| formula | symmetry | method | result |
|---|---|---|---|
| Au2Bi | I4/mmm | r2SCAN meta-GGA | unscreened Drude plasma energy 6.84 eV; smallest principal Drude plasma energy ħω_p 6.64 eV; lowest bulk plasmon energy 10.63 eV; plasmonic figure of merit −ε′/ε″ at 633 nm 0.47; absorptance averaged over the solar spectrum in the opaque limit 28 %; T_vis of a 10 nm film 12 % |
| Hf2Ru3Ga | P4/mmm | r2SCAN meta-GGA | unscreened Drude plasma energy 4.81 eV; smallest principal Drude plasma energy ħω_p 4.65 eV; lowest bulk plasmon energy 16.30 eV; absorptance averaged over the solar spectrum in the opaque limit 50 %; T_vis of a 10 nm film 22 %; hyperbolic spectral bandwidth Δ(ħω) 0.00 eV |
| NiAl2Si2 | Immm | r2SCAN meta-GGA | unscreened Drude plasma energy 6.60 eV; smallest principal Drude plasma energy ħω_p 4.92 eV; lowest bulk plasmon energy 17.76 eV; absorptance averaged over the solar spectrum in the opaque limit 39 %; T_vis of a 10 nm film 21 %; hyperbolic spectral bandwidth Δ(ħω) 0.00 eV |
| Ni8GaB2 | C2/m | r2SCAN meta-GGA | unscreened Drude plasma energy 3.54 eV; smallest principal Drude plasma energy ħω_p 3.22 eV; lowest bulk plasmon energy 14.65 eV; plasmonic figure of merit −ε′/ε″ at 633 nm 0.42; absorptance averaged over the solar spectrum in the opaque limit 36 %; T_vis of a 10 nm film 27 % |
| SrPdPtIn | R3m | r2SCAN meta-GGA | unscreened Drude plasma energy 5.28 eV; smallest principal Drude plasma energy ħω_p 3.08 eV; lowest bulk plasmon energy 9.98 eV; plasmonic figure of merit −ε′/ε″ at 633 nm 0.76; absorptance averaged over the solar spectrum in the opaque limit 37 % |
| Ni6Cu5Ge | Immm | r2SCAN meta-GGA | unscreened Drude plasma energy 5.13 eV; smallest principal Drude plasma energy ħω_p 4.61 eV; plasmonic figure of merit −ε′/ε″ at 633 nm 0.52; absorptance averaged over the solar spectrum in the opaque limit 34 %; T_vis of a 10 nm film 26 %; hyperbolic spectral bandwidth Δ(ħω) 0.00 eV |
| BaAu10In | Pmmm | r2SCAN meta-GGA | unscreened Drude plasma energy 4.54 eV; smallest principal Drude plasma energy ħω_p 3.93 eV; plasmonic figure of merit −ε′/ε″ at 633 nm 0.57; absorptance averaged over the solar spectrum in the opaque limit 35 %; T_vis of a 10 nm film 35 %; hyperbolic spectral bandwidth Δ(ħω) 0.00 eV |
| Pd4Au3In | I4/mmm | r2SCAN meta-GGA | unscreened Drude plasma energy 4.51 eV; smallest principal Drude plasma energy ħω_p 4.39 eV; plasmonic figure of merit −ε′/ε″ at 633 nm 0.47; absorptance averaged over the solar spectrum in the opaque limit 34 %; T_vis of a 10 nm film 28 %; hyperbolic spectral bandwidth Δ(ħω) 0.00 eV |